magnesium metavanadate in C2/m was studied in DFT (PBEsol), where its cell volume equals 237.0 Å³ and its number of atoms in the cell equals 18.